Ca5Zn2Sb in Fmmm, neutral Sb vacancy, 32-atom cell
functional: r²SCAN
DOS near EF (about ±0.4 eV): 0.823 states/eV per atom

TlInICl in R3m
functional: r2SCAN+rVV10
ab-plane hole mass: 0.48 m0
effective hole mass along the crystallographic c axis: 0.21 m0

Ti2Cr2GaC3 in P6_3/mmc
functional: GGA-PBEsol
magnetic moment per atom: 0.00 μB/atom

Y3Mg3CuSn2 in P-62m
functional: r²SCAN
elastic stiffness C11: 112 GPa
elastic stiffness C12: 28.1 GPa
elastic stiffness C13: 52.9 GPa
elastic stiffness C33: 95.5 GPa
elastic stiffness C44: 64.8 GPa